Simulation summary

DFT-HSE06 run on Ti2IrAg in P4/mmm finished: unit cell volume (4 atoms) = 63.08 Å³, volume per atom = 15.77 Å³